Computed values

- Sn2AgTeS3 (R-3m), electrons in the conduction band: HSE06 + SOC Seebeck coefficient at 600 K and a carrier concentration of 1e+18 cm⁻³ -300 μV K⁻¹, Seebeck coefficient at 600 K and a carrier concentration of 1e+19 cm⁻³ -400 μV K⁻¹, Seebeck coefficient at 600 K and a carrier concentration of 1e+20 cm⁻³ -225 μV K⁻¹, Seebeck coefficient at 600 K and a carrier concentration of 1e+21 cm⁻³ -70 μV K⁻¹
- ordered Ba0.5Sr1.5Pb (Pmc21): r²SCAN shifted to the HSE06 gap computed absorption edge offset above Eg 0.12 eV, lowest photon energy with direct absorption coefficient α_dir ≥ 10 μm⁻¹ 1.24 eV, direct absorption coefficient at 589 nm 63 per μm, theoretical maximum power conversion efficiency of a 0.5 μm thick solar cell from direct absorption 8.7 %
- AlCuMg2Se4 (I-42m): LDA (VWN) computed lowest direct bandgap 1.307 eV
- OsScRa2O6 (Fm-3m): r2SCAN meta-GGA electron effective mass mn* (density of states) 1.3 m_0, effective density of states for electrons at T = 300 K 3.6e+19 cm⁻³, energy offset of the next same-spin conduction band 0.64 eV, effective mass (holes) 2.4 m_0, DOS effective mass m*_DOS (holes) 3.5 m_0, effective density of states for holes at T = 300 K 1.7e+20 cm⁻³
- gamma-titanium aluminide (P4/mmm), Co incorporated on the Al sublattice, 1 out of 16: optPBE-vdW N(E) within ~0.4 eV of EF 0.922 states/eV per atom, DOS spin polarization near EF 0.63 %, cell spin magnetic moment 0.923 μ_B, largest on-site spin moment 0.712 μ_B
- KHS (potassium hydrosulfide) (R3m), (11-20) surface plane, 4.9 Å thick: HISS computed band gap 4.60 eV
- Mn2Rb3I2Cl5 (I4/mmm): r²SCAN+U+rVV10 shifted to the HSE06 gap no(589 nm) 1.83, refractive index n in the crystallographic c direction at λ = 589 nm 1.87
- AuCuPt2Sc4 (R-3m): r2SCAN meta-GGA (remark: metallic, and in good metals electrons carry most of the heat) K/μ 3.16, longitudinal wave velocity 4.32 km s⁻¹, shear-wave speed cs 2.04 km s⁻¹, mean sound velocity vm 2.29 km s⁻¹, Debye temperature TD 261 K, glass limit of κ_lat 0.68 W m-1 K-1
- BaSrFe2O6 (P4/mmm): PET-OMat-S (machine-learned potential) frequency of the lowest Γ-point optical mode (negative values denote imaginary frequencies) 103.7 1/cm
- In4Ga3Sn2 (C2/c): r2SCAN meta-GGA Fermi-level density of states 0.39 per eV per atom
- CoNi6Al (P4/mmm): r²SCAN+DMFT at 600 K with a fixed double counting proportion of states on the magnetic ions at the poorer edge of the DMFT band gap, defined as 0 if the gap is absent or set by a broad band 0.00 %, average long-lived magnetic moment of the Co atoms from DMFT 1.08 μ_B
- monoclinic HfO2 (P21/c), Ca on Hf's site next to Nb on Hf's site: HSE06 hybrid DFT binding energy Eb (Fermi level in the middle of the gap, positive if bound) 0.67 eV, binding energy Eb (Fermi level at the conduction band minimum, positive if bound) -0.39 eV
- CoTe2 (cobalt ditelluride) (P-3m1): r2SCAN meta-GGA electron–phonon coupling constant λ 0.50, proportion of the total e-ph coupling strength λ carried by the three lowest-lying branches 59 %, critical temperature for superconductivity 0.73 K, anisotropic Tc 0.83 K, McMillan superconducting critical temperature 0.90 K, Allen–Dynes Tc 0.91 K
- Bi2La6Sb3Te (C2/m): r²SCAN+rVV10 Fermi-level density of states 0.23 per eV per atom
- zircon-type ScVO4 (I41/amd): r2SCAN meta-GGA density ρ 3.78 g/cm3, energy relative to competing phases -55 meV/atom, cohesive energy Ec 6.48 eV/atom [experiment: density = 3600 kg/m³]
- NbYAsO (P4/nmm): r2SCAN meta-GGA zz component of the Y electric-field-gradient tensor in its principal axis system 6.06 ×10²¹ V/m², quadrupole asymmetry parameter for yttrium 0.00, zz component of the Nb electric-field-gradient tensor in its principal axis system 4.50 ×10²¹ V/m², quadrupole asymmetry parameter for niobium 0.00, size of the Nb NMR quadrupolar coupling CQ 34.8 MHz, highest pure quadrupole resonance frequency of niobium 5.80 MHz